Calculated properties

Formula & Symmetry & Functional & Result \\
\hline
Au$_2$GeS$_3$ & Cc & HSE & unit cell volume 577.6 Å³; number of atoms in the cell 24 \\
Y$_2$Pd$_4$P$_3$ & I$\bar{4}$m2 & r²SCAN & unit cell volume (Z = 2) 316.6 Å³; volume per atom 17.59 Å³ \\
KW(PO$_4$)$_2$ & C2/m & r²SCAN & unit cell volume (24 atoms) 348.0 Å³; volume per atom 14.50 Å³ \\
LaGa2P3 & Pc & r2SCAN+rVV10 & unit cell volume 1622 Å³; number of atoms in the cell 72 \\
InAuNiSn & P3m1 & r2SCAN+rVV10 & unit cell volume 77.08 Å³; number of formula units Z 1 \\
BaPt2In & P63/mmc & r²SCAN & unit cell volume 207.8 Å³; number of atoms in the cell 8 \\
Si$_3$Sb$_4$ & Fd$\bar{3}$m & MS1 & unit cell volume 1449 Å³; number of atoms in the cell 56 \\
Cu$_4$In$_2$SnSb & Pm & MACE-MPA-0 (machine-learned potential) & unit cell volume (Z = 1) 149.3 Å³ \\
Zn$_6$GaAl$_3$O$_{12}$ & Cm & GGA-PBEsol & unit cell volume 470.0 Å³; number of formula units Z 2 \\
TiIrCdAl & F$\bar{4}$3m & PET-OMat-S (machine-learned potential) & unit cell volume (16 atoms) 256.7 Å³; volume per atom 16.05 Å³ \\
CdHgZnTe$_3$ & P3m1 & MACE-MPA-0 (machine-learned potential) & unit cell volume 206.6 Å³; number of formula units Z 1 \\
MoFe$_2$B$_4$ & Immm & PET-OMat-S (machine-learned potential) & unit cell volume 116.1 Å³; number of formula units Z 2 \\
MgSiO3 & P21 & SCAN & unit cell volume 135.1 Å³; number of atoms in the cell 10; volume per atom 13.51 Å³ \\
In$_3$GaPAs$_3$ & Pmm2 & r²SCAN & unit cell volume (8 atoms) 210.3 Å³; volume per atom 26.29 Å³ \\
TiPdAu$_2$ & Pmmn & EAM (force field) & unit cell volume 135.4 Å³; number of formula units Z 2 \\
ReTe$_3$ & Im$\bar{3}$ & r2SCAN+rVV10 & unit cell volume 856.3 Å³; number of atoms in the cell 32; volume per atom 26.76 Å³ \\